DFT results

crystal, space group, method, net magnetization [μB per atom]
Mg2ZnSe2S, Cmc21, HSE06, 0.00